When rhombohedral La3Ag2Zn7 (space group R-3m, no. 166) is calculated with r2SCAN, the imaginary part of the dielectric constant due to interband transitions at 3 eV is 8.3 and the imaginary part of the dielectric constant due to interband transitions at 5 eV is 8.4.
We ran r2SCAN on rhombohedral Ti5Sn2C3 (space group R-3m, no. 166) and found that its imaginary part of the dielectric constant due to interband transitions at 0.5 eV is 47, its imaginary part of the dielectric constant due to interband transitions at 0.75 eV is 37, its imaginary part of the dielectric constant due to interband transitions at 1 eV is 26, its imaginary part of the dielectric constant due to interband transitions at 1.25 eV is 25, its imaginary part of the dielectric constant due to interband transitions at 1.5 eV is 20 and its imaginary part of the dielectric constant due to interband transitions at 2 eV is 16.
When tetragonal TaCo3 (space group I4/mmm, no. 139) is calculated with r2SCAN, the imaginary part of the dielectric constant due to interband transitions at 0.5 eV is 39, the imaginary part of the dielectric constant due to interband transitions at 0.75 eV is 44, the imaginary part of the dielectric constant due to interband transitions at 1 eV is 36, the imaginary part of the dielectric constant due to interband transitions at 1.25 eV is 33, the imaginary part of the dielectric constant due to interband transitions at 1.5 eV is 31 and the imaginary part of the dielectric constant due to interband transitions at 2 eV is 31.
We ran r2SCAN on Ba2Cu3Zn (space group Fmmm) and found that its imaginary part of the dielectric constant due to interband transitions at 3 eV is 6.9 and its imaginary part of the dielectric constant due to interband transitions at 5 eV is 2.7.
When Nb5Pd4Si4 (space group I4/m) is calculated with r2SCAN, the imaginary part of the dielectric constant due to interband transitions at 3 eV is 15 and the imaginary part of the dielectric constant due to interband transitions at 5 eV is 11.
When TbIr2Si2 (space group I4/mmm) is calculated with r2SCAN, the imaginary part of the dielectric constant due to interband transitions at 3 eV is 11 and the imaginary part of the dielectric constant due to interband transitions at 5 eV is 9.1.
We ran r2SCAN on orthorhombic Sc4Ni3Si (space group Pmm2, no. 25) and found that its imaginary part of the dielectric constant due to interband transitions at 3 eV is 12 and its imaginary part of the dielectric constant due to interband transitions at 5 eV is 7.1.
When tetragonal Ba2Zn4Ga3Si (space group P-4m2, no. 115) is calculated with r2SCAN, the imaginary part of the dielectric constant due to interband transitions at 3 eV is 15 and the imaginary part of the dielectric constant due to interband transitions at 5 eV is 5.7.
We ran r2SCAN on cubic BaPdIn (space group P213, no. 198) and found that its imaginary part of the dielectric constant due to interband transitions at 0.5 eV is 40, its imaginary part of the dielectric constant due to interband transitions at 0.75 eV is 18, its imaginary part of the dielectric constant due to interband transitions at 1 eV is 18, its imaginary part of the dielectric constant due to interband transitions at 1.25 eV is 18, its imaginary part of the dielectric constant due to interband transitions at 1.5 eV is 14 and its imaginary part of the dielectric constant due to interband transitions at 2 eV is 17.
When SrScSi4 (space group Pbam) is calculated with r2SCAN, the imaginary part of the dielectric constant due to interband transitions at 3 eV is 10 and the imaginary part of the dielectric constant due to interband transitions at 5 eV is 8.7.
When CaRu2Zn3 (space group P6/mmm) is calculated with r2SCAN, the imaginary part of the dielectric constant due to interband transitions at 0.5 eV is 78, the imaginary part of the dielectric constant due to interband transitions at 0.75 eV is 42, the imaginary part of the dielectric constant due to interband transitions at 1 eV is 36, the imaginary part of the dielectric constant due to interband transitions at 1.25 eV is 22, the imaginary part of the dielectric constant due to interband transitions at 1.5 eV is 18 and the imaginary part of the dielectric constant due to interband transitions at 2 eV is 16.
When orthorhombic Y2Zn3Al (space group Imm2, no. 44) is calculated with r2SCAN, the imaginary part of the dielectric constant due to interband transitions at 3 eV is 7.8 and the imaginary part of the dielectric constant due to interband transitions at 5 eV is 8.9.
We ran r2SCAN on trigonal TaNiAs2 (space group P-3m1, no. 164) and found that its imaginary part of the dielectric constant due to interband transitions at 0.5 eV is 20, its imaginary part of the dielectric constant due to interband transitions at 0.75 eV is 17, its imaginary part of the dielectric constant due to interband transitions at 1 eV is 25, its imaginary part of the dielectric constant due to interband transitions at 1.25 eV is 32, its imaginary part of the dielectric constant due to interband transitions at 1.5 eV is 24 and its imaginary part of the dielectric constant due to interband transitions at 2 eV is 25.
When monoclinic Sr2PdIn2 (space group C2/m, no. 12) is calculated with r2SCAN, the imaginary part of the dielectric constant due to interband transitions at 3 eV is 5.5 and the imaginary part of the dielectric constant due to interband transitions at 5 eV is 3.3.
We ran r2SCAN on tetragonal ordered Ta2.5Nb0.5Rh (space group P-4m2, no. 115) and found that its imaginary part of the dielectric constant due to interband transitions at 0.5 eV is 90, its imaginary part of the dielectric constant due to interband transitions at 0.75 eV is 69, its imaginary part of the dielectric constant due to interband transitions at 1 eV is 52, its imaginary part of the dielectric constant due to interband transitions at 1.25 eV is 46, its imaginary part of the dielectric constant due to interband transitions at 1.5 eV is 45 and its imaginary part of the dielectric constant due to interband transitions at 2 eV is 38.
When orthorhombic Ca3Au4Ge4 (space group Immm, no. 71) is calculated with r2SCAN, the imaginary part of the dielectric constant due to interband transitions at 3 eV is 10 and the imaginary part of the dielectric constant due to interband transitions at 5 eV is 7.8.